First-principles data

r2SCAN gives monoclinic BiO2 [C2/c, no. 15] (T = 300 K) a phonon thermal conductivity (κ_ph) of 4.7 W/m-K, a k_L (no isotope scattering) of 4.7 W/m-K, a lattice thermal conductivity of a polycrystal with 100 nm grains of 3.3 W/m-K, a lattice thermal diffusivity of 2.0 mm²/s, a C_V per unit volume of 2.37 MJ/(m³ K) and a heat-capacity-weighted anharmonic phonon linewidth as a percentage of frequency of 2.2. AM05 predicts that orthorhombic CsGdZnTe3 [Cmcm, no. 63] has a μ_spin(Gd) of 6.89 μB. r2SCAN predicts that cubic Ni2ZnGa [Fm-3m, no. 225] has a volume per atom of 11.7 Å³ per atom. Stillinger-Weber (force field) predicts that Hg2Cd3SSe4 [R3m] has a lowest optical phonon frequency at Γ (imaginary shown as negative) of 33.54 1/cm. r2SCAN gives hexagonal La3Au2In3 [P-62m, no. 189] an occupation n_5s per In atom of 1.2, an indium 5s band centre (filled states only, Fermi level at zero) of -5.33 eV, an occupation n_5p per In atom of 2.0 and an indium 5p band centre (filled states only, Fermi level at zero) of -1.97 eV. r2SCAN predicts that orthorhombic MgGeN2 [Pna21] (remark: signs depend on the cell's orientation) has a lattice-mediated part of the Pockels coefficient r33 of 1.14 pm/V, a lattice-mediated part of the Pockels coefficient r23 of -0.64 pm/V, a lattice-mediated part of the Pockels coefficient r13 of -0.57 pm/V, a lattice-mediated part of the Pockels coefficient r51 of -0.47 pm/V and a lattice-mediated part of the Pockels coefficient r42 of -0.41 pm/V. r2SCAN+rVV10 gives a neutral Va_S center in beta-CsBiS2 (S-rich growth conditions) a ΔE_f of 1.79 eV. r2SCAN+rVV10 predicts that trigonal Nb3SeBr7 [P3m1, no. 156] (T = 300 K) has a frequency below which phonons contribute 50% of κ_L in 100 nm grains of 44 1/cm and a frequency below which phonons contribute 90% of κ_L in 100 nm grains of 90 1/cm. HSE06 + SOC predicts that holes in SnSbBS4 [P21] has a Seebeck coefficient at 900 K and a carrier concentration of 1e+18 cm⁻³ of 697 μV K⁻¹, a Seebeck coefficient at 900 K and a carrier concentration of 1e+19 cm⁻³ of 499 μV K⁻¹, a Seebeck coefficient at 900 K and a carrier concentration of 1e+20 cm⁻³ of 301 μV K⁻¹ and a Seebeck coefficient at 900 K and a carrier concentration of 1e+21 cm⁻³ of 108 μV K⁻¹. AM05 predicts that tetragonal Cu2IrZn [P4/mmm, no. 123] has a DOS near E_F (about ±0.2 eV) of 0.502 states/eV per atom and an average Fermi velocity of 4.885 10⁵ m/s. r2SCAN gives tetragonal CoZn8 [I4/mmm, no. 139] a bulk modulus B of 103 GPa. PBEsol predicts that SrGa2S2Se2 [Cccm] has a bulk modulus B of 36 GPa. r2SCAN+rVV10 gives hexagonal ordered ScSe0.5Te0.5 [P63/mmc, no. 194] a volume per atom of 23.0 Å³ per atom. PBEsol + SOC gives orthorhombic Ta3W [Immm, no. 71] an energy below which phonons contribute half of the electrical resistivity at 77 K of 15 meV. r2SCAN gives CaPtGa3 [I4mm] a principal component of the electric field gradient at the calcium site of 2.21 ×10²¹ V/m², a calcium electric field gradient (EFG) asymmetry parameter of 0.00, a size of the Ca NMR quadrupolar coupling C_Q of 2.18 MHz and a highest nuclear quadrupole resonance frequency of calcium of 0.468 MHz. LDA gives rhombohedral BaHfSb2 [R-3m, no. 166] a DOS near E_F (about ±0.2 eV) of 0.234 states/eV per atom and an average Fermi velocity of 6.252 10⁵ m/s.